1. Zn4Si2O7(OH)2·H2O in Imm2: DFT (LDA) volume of the unit cell (Z = 2) 438.4 Å³
2. CsCl-type ruthenium aluminide: optB88-vdW unit-cell volume 27.06 Å³, number of formula units Z 1
3. Ho₂Se₃ (holmium(III) selenide) in Fddd: r2SCAN+rVV10 unit cell volume (Z = 16) 2226 Å³
4. CsCdTl3 in P4/mmm: DFT-r2SCAN volume of the conventional unit cell (Z = 2) 356.2 Å³